According to LDA, monoclinic ordered Ge0.5Si0.5O2 (No. 9) (remark: doubtful: it includes the strain energy of another functional's geometry) has a configurational energy relative to the ordered Cm structure containing 75% unlike pairs of -4.723 meV/atom.